DFT results

MACE-MPA-0 (machine-learned potential) predicts that monoclinic Zr₃HfO₈ (space group Pm, no. 6) has a conventional cell volume of 125.6 Å³ and a number of atoms in the cell of 12.
PBEsol predicts that Cu4SiGeO8 (space group I-4m2) has a conventional cell volume (28 atoms) of 300.3 Å³.